Simulation summary

[DFT (r2SCAN)] Ni-Cu-Al compound Ni₆CuAl₅ (Immm): energy above hull = 7 meV/atom, cohesive energy = 4.72 eV/atom, states at Fermi level = 0.47 per eV per atom, unenhanced Sommerfeld coefficient = 13.2 mJ/(mol K²), density = 6.58 g/cm³
[DFT (r2SCAN)] cupromolybdite (Cu₃Mo₂O₉): isochoric heat capacity (50 K) = 59 J/(mol K), isochoric heat capacity (100 K) = 133 J/(mol K), isochoric heat capacity (200 K) = 220 J/(mol K), isochoric heat capacity (298 K) = 265 J/(mol K), isochoric heat capacity (600 K) = 319 J/(mol K), isochoric heat capacity (1000 K) = 337 J/(mol K)